DFT results

Q: What does PET-OMat-S (machine-learned potential) give for TiNb3Cu2Al6 (R3m, no. 160)?
A: The conventional cell volume (hexagonal axes) is 551.2 Å³ and the number of atoms in the cell is 36.

Q: What does r2SCAN meta-GGA give for Li2ZrO3 (C2/c, no. 15)?
A: The unit cell volume (48 atoms) is 494.4 Å³.

Q: What does r2SCAN+D3(BJ)-ATM give for cubic CsTaO3?
A: The cell volume V is 69.09 Å³ and the number of atoms in the cell is 5.

Q: What does r2SCAN meta-GGA give for CdS (C2) (remark: doubtful: this method may have relaxed the cell to another structure than the given one)?
A: The volume of the conventional unit cell (Z = 6) is 261.4 Å³.

Q: What does DFT (PBEsol) give for CsHgBr3 (Pm-3m)?
A: The unit-cell volume is 169.2 Å³ and the number of formula units Z is 1.

Task: estimate the MS1 result for ZrMoWO8 (Cm, no. 8).
Answer: volume of the conventional unit cell (22 atoms) 373.8 Å³

Q: What does PBE0 give for tetragonal CsPb2Br5 (I4/mcm)?
A: The cell volume V is 1165 Å³, the number of atoms in the cell is 32 and the volume per atom is 36.41 Å³.

Task: estimate the r2SCAN meta-GGA result for Cs2KI3 (P-3m1, no. 164).
Answer: cell volume V 323.2 Å³, number of atoms in the cell 6 and volume per atom 53.87 Å³

Q: What does DFT (PBE) give for monoclinic Nb6C5?
A: The cell volume V (Z = 2) is 269.2 Å³.

Task: estimate the r2SCAN+rVV10 result for Ga2SnSiSe2 (R3m).
Answer: cell volume V (hexagonal axes) 462.5 Å³ and number of formula units Z 3

Q: What does r2SCAN+rVV10 give for MnGa2Se4 (P-42m, no. 111)?
A: The unit cell volume (7 atoms) is 171.7 Å³.

Task: estimate the DFT (PBE) result for Pr3Fe4Ge4 (I-42m, no. 121).
Answer: unit cell volume 412.3 Å³ and number of formula units Z 2